First-principles data

Compound & Symmetry & Functional & Result \\
\hline
trigonal Ca3Ga3TaSi2O14 & P321, #150 & optB86b-vdW & unit cell volume (Z = 1) 285.2 Å³ \\
tetragonal LaBiTi2O6 & P4/mmm, #123 & SevenNet-l3i5 (machine-learned potential) & volume of the conventional unit cell 124.0 Å³; number of atoms in the cell 10 \\
triclinic Ti53PdC27N27 & P1, #1 & r²SCAN & conventional cell volume (Z = 1) 1063 Å³ \\
Zr3C2Bi2 & R-3m & r2SCAN+rVV10 & volume of the conventional unit cell (hexagonal axes, 21 atoms) 415.4 Å³; volume per atom 19.78 Å³ \\
orthorhombic TiAl2 & Cmmm, #65 & PET-OMat-S (machine-learned potential) & unit cell volume 191.2 Å³; number of formula units Z 4 \\
monoclinic LiBrF6 & C2/m, #12 & r2SCAN+rVV10 & volume of the unit cell 195.4 Å³; number of atoms in the cell 16 \\
rhombohedral Nb2W3 & R-3m, #166 & r2SCAN+SOC & cell volume V (hexagonal axes, 15 atoms) 248.6 Å³ \\
rhombohedral CsInAl2Br8 & R-3, #148 & r2SCAN+rVV10 & unit-cell volume (hexagonal axes, 36 atoms) 1254 Å³ \\